Calculations on Pb1 Se2 Zn1 (space group Cm) with HSE yield a unit cell volume of 472.3 Å³ and a number of formula units Z of 4. Calculations on Al3 As2 Ga1 N1 P1 (space group Cm) with r²SCAN yield a unit cell volume (16 atoms) of 295.5 Å³. Calculations on Au1 Pd1 Ti6 (space group Pm3̄) with r²SCAN yield a unit cell volume (8 atoms) of 130.4 Å³. Calculations on L12 LiAl₃ with GGA-PBEsol yield a unit cell volume of 64.04 Å³ and a number of formula units Z of 1. Calculations on Au1 Sc2 Tl1 (space group P4/mmm) with r²SCAN yield a unit cell volume (4 atoms) of 84.92 Å³. Calculations on Sn3SSe5 (space group Cm) with PET-OMAD-S+D3(BJ) (machine-learned potential) yield a unit cell volume (Z = 2) of 414.4 Å³ and a volume per atom of 23.02 Å³. Calculations on ordered Cd₀.₅Zn₀.₅S₀.₅Se₀.₅ (space group R3m) with Stillinger-Weber (force field) yield a unit cell volume (hexagonal axes, 12 atoms) of 285.9 Å³ and a volume per atom of 23.82 Å³. With r²SCAN+rVV10, we obtain for K1 Te2 Y1 (space group P6₃/mmc) a unit cell volume (Z = 2) of 280.6 Å³. Calculations on Co2 La1 Zn1 (space group R3m) with r²SCAN yield a unit cell volume (hexagonal axes, 12 atoms) of 226.8 Å³. Calculations on hcp niobium (space group P6₃/mmc) with ADP (force field) (remark: doubtful: it relaxed to a cell whose proportions differ from the given one's by over 8%) yield a unit cell volume (2 atoms) of 34.48 Å³ and a volume per atom of 17.24 Å³. Calculations on Cu2 Hg1 S1 Sn1 Te3 (space group Cm) with r²SCAN+rVV10 yield a unit cell volume of 437.8 Å³ and a number of formula units Z of 2. With r²SCAN, we obtain for Ba1 Cd2 Na2 Sn2 (space group R3̄m) a unit cell volume (hexagonal axes) of 631.1 Å³ and a number of formula units Z of 3. With PET-OMAD-S (machine-learned potential), we obtain for Bi1 Li2 Nb1 Se6 (space group R3̄) a unit cell volume (hexagonal axes, 30 atoms) of 661.0 Å³. Calculations on Cu1 Ge6 La2 (space group Amm2) with r²SCAN yield a unit cell volume (Z = 2) of 386.6 Å³ and a volume per atom of 21.48 Å³. With HISS, we obtain for Ca1 Ge8 Mg3 (space group R3̄m) a unit cell volume (hexagonal axes, Z = 3) of 774.5 Å³. With PET-MAD-S 1.6 (machine-learned potential), we obtain for Au1 Te2 Tl1 (space group I4̄2d) a unit cell volume (16 atoms) of 554.7 Å³ and a volume per atom of 34.67 Å³.